Q: What does PET-OMAD-S (machine-learned potential) give for Cr3Si-type Nb3Rh?
A: The lowest zone-center optical phonon frequency (negative if imaginary) is 107.4 cm⁻¹, the directionally averaged linear coefficient of thermal expansion (CTE) at room temperature is 7.412 10⁻⁶/K, the Grüneisen coefficient at a temperature of 300 K is 1.702, the constant-pressure heat capacity (Cp) at room temperature is 97.04 J/(mol K) and the 298.15 K entropy is 145.76 J/(mol K).

Q: What does r2SCAN, harmonic, at constant volume give for LaGa2 [P6/mmm]?
A: The constant-volume heat capacity at 298 K (r2SCAN, harmonic approximation) is 72.0 J/(mol K).

Task: estimate the DFT-r2SCAN result for CaSnO3 [#62].
Answer: constant-volume heat capacity at 50 K 12.0 J/(mol K), constant-volume heat capacity at 100 K 40.0 J/(mol K), constant-volume heat capacity at 200 K 79.0 J/(mol K), constant-volume heat capacity at 298 K 98.0 J/(mol K), constant-volume heat capacity at 600 K 116.5 J/(mol K) and constant-volume heat capacity at 1000 K 121.5 J/(mol K)

Task: estimate the DFT-r2SCAN result for Cu3(AsF6)F6 [Im-3m].
Answer: E_above_hull 53 meV per atom, E_coh per atom 3.47 eV/atom, N(EF) 0.40 per eV per atom, bare Sommerfeld coefficient 14.9 mJ/(mol K²) and ρ_calc 3.73 g/cm^3